KPtCl6 in C2/c / r2SCAN+rVV10 / V$_{zz}$ at the K nucleus -0.42 ×10²¹ V/m² / EFG asymmetry parameter η at the K site 0.44 / magnitude of the K quadrupole coupling constant 0.612 MHz / highest K NQR frequency 0.316 MHz
TiCoAl$_2$ in Cmcm, No. 63 / DFT-r2SCAN / V$_{zz}$ at the Ti nucleus -4.29 ×10²¹ V/m² / EFG asymmetry parameter η at the Ti site 0.25 / magnitude of the Ti quadrupole coupling constant 25.6 MHz / highest Ti NQR frequency 5.46 MHz / V$_{zz}$ at the Co nucleus -2.25 ×10²¹ V/m² / EFG asymmetry parameter η at the Co site 0.63
TiFeRuGa in I$\bar{4}$m2, No. 119 / DFT-r2SCAN / V$_{zz}$ at the Ti nucleus -0.37 ×10²¹ V/m² / EFG asymmetry parameter η at the Ti site 0.61 / magnitude of the Ti quadrupole coupling constant 2.19 MHz / highest Ti NQR frequency 0.452 MHz / V$_{zz}$ at the Fe nucleus -4.96 ×10²¹ V/m² / EFG asymmetry parameter η at the Fe site 0.00
RhPtSn in P6$_3$/mmc, No. 194 / DFT-r2SCAN / V$_{zz}$ at the Rh nucleus 3.97 ×10²¹ V/m² / EFG asymmetry parameter η at the Rh site 0.00 / V$_{zz}$ at the Sn nucleus 14.0 ×10²¹ V/m² / EFG asymmetry parameter η at the Sn site 0.00
C7H11NO4S in P-1 / r2SCAN+rVV10 / V$_{zz}$ at the N nucleus 3.06 ×10²¹ V/m² / EFG asymmetry parameter η at the N site 0.24 / magnitude of the N quadrupole coupling constant 1.51 MHz / highest N NQR frequency 1.23 MHz / V$_{zz}$ at the S nucleus -0.98 ×10²¹ V/m² / EFG asymmetry parameter η at the S site 0.86
Ti$_2$Fe$_5$SiB$_2$ in P4/mbm, No. 127 / DFT-r2SCAN / V$_{zz}$ at the Ti nucleus 2.85 ×10²¹ V/m² / EFG asymmetry parameter η at the Ti site 0.35 / magnitude of the Ti quadrupole coupling constant 17.1 MHz / highest Ti NQR frequency 3.61 MHz / V$_{zz}$ at the Si nucleus 2.07 ×10²¹ V/m² / EFG asymmetry parameter η at the Si site 0.00
V$_3$Co in Pm$\bar{3}$n, No. 223 / DFT-r2SCAN / V$_{zz}$ at the V nucleus 3.49 ×10²¹ V/m² / EFG asymmetry parameter η at the V site 0.00 / magnitude of the V quadrupole coupling constant 4.39 MHz / highest V NQR frequency 0.941 MHz / V$_{zz}$ at the Co nucleus 0.00 ×10²¹ V/m²
LaAg$_2$Au$_2$ in I4/mmm, No. 139 / DFT-r2SCAN / V$_{zz}$ at the La nucleus 5.05 ×10²¹ V/m² / EFG asymmetry parameter η at the La site 0.00 / magnitude of the La quadrupole coupling constant 25.1 MHz / highest La NQR frequency 5.39 MHz / V$_{zz}$ at the Ag nucleus -0.78 ×10²¹ V/m² / EFG asymmetry parameter η at the Ag site 0.00
Ca$_2$Cu$_2$Zn in Immm, No. 71 / DFT-r2SCAN / V$_{zz}$ at the Ca nucleus -1.50 ×10²¹ V/m² / EFG asymmetry parameter η at the Ca site 0.52 / magnitude of the Ca quadrupole coupling constant 1.48 MHz / highest Ca NQR frequency 0.309 MHz / V$_{zz}$ at the Cu nucleus 4.78 ×10²¹ V/m² / EFG asymmetry parameter η at the Cu site 0.49
Zr$_{12}$CuAl$_3$ in P4/mmm, No. 123 / DFT-r2SCAN / V$_{zz}$ at the Cu nucleus -0.50 ×10²¹ V/m² / EFG asymmetry parameter η at the Cu site 0.00 / magnitude of the Cu quadrupole coupling constant 2.65 MHz / highest Cu NQR frequency 1.32 MHz
Ba2Ni2Ge2N in C2/m / DFT-r2SCAN / V$_{zz}$ at the Ba nucleus 8.04 ×10²¹ V/m² / EFG asymmetry parameter η at the Ba site 0.49 / magnitude of the Ba quadrupole coupling constant 45.9 MHz / highest Ba NQR frequency 23.9 MHz / V$_{zz}$ at the Ni nucleus -2.26 ×10²¹ V/m² / EFG asymmetry parameter η at the Ni site 0.46
CsRbEu2Sb2 in P4mm / r2SCAN+rVV10 / V$_{zz}$ at the Cs nucleus 0.74 ×10²¹ V/m² / EFG asymmetry parameter η at the Cs site 0.00 / magnitude of the Cs quadrupole coupling constant 0.061 MHz / highest Cs NQR frequency 0.013 MHz / V$_{zz}$ at the Rb nucleus -0.59 ×10²¹ V/m² / EFG asymmetry parameter η at the Rb site 0.00
Sn$_4$SbTe$_2$Se in P2/m, No. 10 / r2SCAN+rVV10 / V$_{zz}$ at the Sb nucleus 3.27 ×10²¹ V/m² / EFG asymmetry parameter η at the Sb site 0.29 / magnitude of the Sb quadrupole coupling constant 43.0 MHz / highest Sb NQR frequency 12.7 MHz / V$_{zz}$ at the Se nucleus 1.79 ×10²¹ V/m² / EFG asymmetry parameter η at the Se site 0.56
Na$_2$LiAg$_3$Cl$_6$ in C2/m, No. 12 / DFT-r2SCAN / V$_{zz}$ at the Na nucleus 0.134 ×10²¹ V/m² / EFG asymmetry parameter η at the Na site 0.23 / magnitude of the Na quadrupole coupling constant 0.338 MHz / highest Na NQR frequency 0.171 MHz / V$_{zz}$ at the Li nucleus -0.029 ×10²¹ V/m² / EFG asymmetry parameter η at the Li site 0.20
Rh$_2$PdSb in I4/mmm, No. 139 / DFT-r2SCAN / V$_{zz}$ at the Rh nucleus 0.52 ×10²¹ V/m² / EFG asymmetry parameter η at the Rh site 0.00 / V$_{zz}$ at the Pd nucleus -1.95 ×10²¹ V/m² / EFG asymmetry parameter η at the Pd site 0.00 / magnitude of the Pd quadrupole coupling constant 31.1 MHz / highest Pd NQR frequency 9.32 MHz
Y$_2$RuIr in P4/mmm, No. 123 / DFT-r2SCAN / V$_{zz}$ at the Y nucleus 0.28 ×10²¹ V/m² / EFG asymmetry parameter η at the Y site 0.00 / V$_{zz}$ at the Ru nucleus 1.88 ×10²¹ V/m² / EFG asymmetry parameter η at the Ru site 0.00 / magnitude of the Ru quadrupole coupling constant 21.0 MHz / highest Ru NQR frequency 6.29 MHz